Calculated properties

- tetragonal AgRu4MoNb2 in P4/mmm: rMS-RPBEl volume of the unit cell (Z = 1) 122.2 Å³